First-principles data

[r2SCAN+U] K2NpHfO6 (space group Fm-3m): theoretical Eg = 2.7 eV
[r2SCAN meta-GGA] V3Ru3Si2 (space group R3m): mean imaginary part of the interband dielectric function from 800 to 2500 nm = 25
[r2SCAN meta-GGA] BiGaRuO6 (space group P4_2nm): average volume per atom = 12 Å^3/atom
[r2SCAN meta-GGA] RuPd4Pt5 (space group P4/mmm): ρλ along the worst axis = 14.4 ×10⁻¹⁶ Ω m²
[r2SCAN+rVV10] C12H9N3O2S (space group P-1): E_hull = 283 meV atom⁻¹, cohesive energy per atom = 5.14 eV per atom, mass density = 1.58 g/cm^3
[r2SCAN meta-GGA] LaRhPdSn2 (space group P21/m): electric field gradient (EFG) Vzz at lanthanum nuclei = 4.41 ×10²¹ V/m², asymmetry parameter η of the La EFG tensor = 0.18, La quadrupolar coupling magnitude = 22.0 MHz, highest ν_NQR(La) = 4.70 MHz, electric field gradient (EFG) Vzz at rhodium nuclei = 0.37 ×10²¹ V/m², asymmetry parameter η of the Rh EFG tensor = 0.77
[AM05] Ni5Pb (space group R32): average volume per atom = 12 Å^3/atom
[r2SCAN with HSE06 band edges] Ca3Ti2O7 (space group Cmc2_1), native Ti interstitial (Ti_i), in the growth that favours it most (remark: further charges may be stable): E_f(q = +4, EF = E_VBM) = -12.72 eV, E_f(q = +3, EF = E_VBM) = -8.82 eV
[r2SCAN meta-GGA] CaSn (space group Cmcm): unscreened Drude plasma frequency ħω_p = 2.91 eV, minimum unscreened ħω_p over polarizations = 2.29 eV, ħω of the lowest plasmon = 0.76 eV, width of the transparency window above the plasmon = 0.00 eV, solar absorptance of an opaque sample = 59 %, visible light transmittance of a 10 nm film = 23 %
[vdW-DF-C09] PtSeTe (space group P-3m1), 2D sheet, 1 layer (remark: doubtful: it includes the strain energy of another functional's geometry): formation energy from the elements = -0.2 eV per atom
[r2SCAN meta-GGA] TiTaMoMn (space group F-43m): distance between the nearest tantalum and manganese atoms = 2.72 Å, distance between the nearest tantalum and molybdenum atoms = 2.72 Å, distance between the nearest titanium and molybdenum atoms = 2.72 Å
[r2SCAN meta-GGA] Sc4Mg3Ag (space group P4/mmm): unscreened Drude plasma frequency ħω_p = 3.62 eV, minimum unscreened ħω_p over polarizations = 3.36 eV, ħω of the lowest plasmon = 12.00 eV, localised surface plasmon Q factor (−ε1/ε2) for 633 nm light = 0.19, solar absorptance of an opaque sample = 42 %, visible light transmittance of a 10 nm film = 31 %
[r2SCAN meta-GGA] Ca4RhCu (space group C2/c): theoretical Eg = 0.0 eV
[r2SCAN meta-GGA] YbIn2O4 (space group C2/m), +4.5% shear strain between [0001] and [1-100]: average nearest-neighbor distance = 2.084 Å, minimum distance from O to its nearest neighbors = 1.989 Å, longest O–neighbour distance in the first coordination sphere = 2.304 Å
[HSE06 hybrid DFT] BaAl2S4 (space group I422): theoretical Eg = 4.9 eV; vs experiment: BaAl2S4 (cubic, Pa-3): band gap = 4.1 eV
[HSE06+SOC] In0.75Ga0.25As0.875P0.125/In0.25Al0.0625Ga0.6875As, coherently strained to (001)-oriented InP: conduction band step from In0.75Ga0.25As0.875P0.125 to In0.25Al0.0625Ga0.6875As = 0.197 eV, valence band step from In0.25Al0.0625Ga0.6875As to In0.75Ga0.25As0.875P0.125 = -0.040 eV, theoretical energy gap of In0.75Ga0.25As0.875P0.125 = 0.565 eV, theoretical energy gap of In0.25Al0.0625Ga0.6875As = 0.722 eV